Calculated properties

NaNdP4O12 [P21/c] by r²SCAN shifted to the HSE06 gap -> long-wavelength refractive index 1.60, electronic dielectric constant 2.55, RI at 589 nm 1.61, static electronic birefringence 0.033, birefringence (λ = 589 nm) 0.034, Abbe number 77